DFT results

Q: What does r2SCAN shifted to the HSE06 gap give for trigonal barium strontium oxide (Ba2SrO3) (space group P-3m1)?
A: The onset of direct absorption at 1 per μm is 3.83 eV, the theoretical onset above band gap is 0.10 eV, the onset of direct absorption at 10 per μm is 5.26 eV, the direct absorption at 589 nm is 0.00 per μm and the efficiency of an ideal solar cell 0.5 μm thick by direct absorption is 0.2 %.

Q: What does r2SCAN shifted to the HSE06 gap give for trigonal CsRbSeO3 (space group P-3m1)?
A: The onset of direct absorption at 1 per μm is 5.75 eV, the theoretical onset above band gap is 0.19 eV, the onset of direct absorption at 10 per μm is 5.76 eV, the direct absorption at 589 nm is 0.00 per μm and the efficiency of an ideal solar cell 0.5 μm thick by direct absorption is 0.0 %.

Task: estimate the r2SCAN+rVV10 shifted to the HSE06 gap result for monoclinic C9H14O6 (space group P21).
Answer: onset of direct absorption at 1 per μm 6.51 eV, theoretical onset above band gap 0.53 eV, onset of direct absorption at 10 per μm 7.30 eV, direct absorption at 589 nm 0.00 per μm and efficiency of an ideal solar cell 0.5 μm thick by direct absorption 0.0 %

Task: estimate the r2SCAN+rVV10 shifted to the HSE06 gap result for monoclinic C8H18N2O9 (space group P2/c).
Answer: onset of direct absorption at 1 per μm 6.89 eV, theoretical onset above band gap 0.17 eV, onset of direct absorption at 10 per μm 7.66 eV, direct absorption at 589 nm 0.00 per μm and efficiency of an ideal solar cell 0.5 μm thick by direct absorption 0.0 %

Task: estimate the r2SCAN+rVV10 shifted to the HSE06 gap result for monoclinic C8H24N7Ta (space group C2/m).
Answer: onset of direct absorption at 1 per μm 3.10 eV, theoretical onset above band gap 0.02 eV, onset of direct absorption at 10 per μm 3.95 eV, direct absorption at 589 nm 0.00 per μm and efficiency of an ideal solar cell 0.5 μm thick by direct absorption 2.3 %

Task: estimate the r2SCAN shifted to the HSE06 gap result for trigonal BaCrIO6 (space group P312).
Answer: onset of direct absorption at 1 per μm 3.84 eV, theoretical onset above band gap 0.29 eV, onset of direct absorption at 10 per μm 4.34 eV, direct absorption at 589 nm 0.00 per μm and efficiency of an ideal solar cell 0.5 μm thick by direct absorption 0.2 %

Task: estimate the r2SCAN+U shifted to the HSE06 gap result for orthorhombic rubidium magnesium chromium fluoride (RbMgCrF6) (space group Imma).
Answer: onset of direct absorption at 1 per μm 5.45 eV, theoretical onset above band gap 0.32 eV, onset of direct absorption at 10 per μm 7.96 eV, direct absorption at 589 nm 0.00 per μm and efficiency of an ideal solar cell 0.5 μm thick by direct absorption 0.0 %

Task: estimate the r2SCAN shifted to the HSE06 gap + SOC result for PbGe(BO3)2 (space group R-3).
Answer: onset of direct absorption at 1 per μm 5.47 eV, theoretical onset above band gap 0.22 eV, onset of direct absorption at 10 per μm 5.47 eV, direct absorption at 589 nm 0.00 per μm and efficiency of an ideal solar cell 0.5 μm thick by direct absorption 0.0 %

Q: What does r2SCAN shifted to the HSE06 gap give for rhombohedral dysprosia (space group R-3c) (remark: 4f levels left out)?
A: The onset of direct absorption at 1 per μm is 6.02 eV, the theoretical onset above band gap is 0.21 eV, the onset of direct absorption at 10 per μm is 6.39 eV, the direct absorption at 589 nm is 0.00 per μm and the efficiency of an ideal solar cell 0.5 μm thick by direct absorption is 0.0 %.

Q: What does r2SCAN+rVV10 shifted to the HSE06 gap give for C13H16FNO (space group P21)?
A: The onset of direct absorption at 1 per μm is 4.78 eV, the theoretical onset above band gap is 0.00 eV, the onset of direct absorption at 10 per μm is 4.87 eV, the direct absorption at 589 nm is 0.00 per μm and the efficiency of an ideal solar cell 0.5 μm thick by direct absorption is 0.0 %.

Task: estimate the r2SCAN shifted to the HSE06 gap result for triclinic LiPTeO5 (space group P-1).
Answer: onset of direct absorption at 1 per μm 5.29 eV, theoretical onset above band gap 0.13 eV, onset of direct absorption at 10 per μm 5.67 eV, direct absorption at 589 nm 0.00 per μm and efficiency of an ideal solar cell 0.5 μm thick by direct absorption 0.0 %

Task: estimate the r2SCAN+rVV10 shifted to the HSE06 gap result for monoclinic cesium thulium actinium selenide (Cs3TmAc2Se6) (space group C2/m) (remark: 4f levels left out).
Answer: onset of direct absorption at 1 per μm 3.29 eV, theoretical onset above band gap 0.29 eV, onset of direct absorption at 10 per μm 3.50 eV, direct absorption at 589 nm 0.00 per μm and efficiency of an ideal solar cell 0.5 μm thick by direct absorption 2.1 %